Calculated properties

| compound | symmetry | theory | film extinction coefficient at 248 nm | optical constant n of the film at a wavelength of 248 nm |
|---|---|---|---|---|
| Au3Si4P4H | R3m | r2SCAN with the gap of HSE06, with independent particles | 2.50 | 3.32 |
| NaLi3Sr2Cd12 | P-6m2 | r2SCAN, with independent particles | 1.93 | 0.64 |
| La3ZrPd12 | Im-3m | r2SCAN, with independent particles | 2.71 | 2.10 |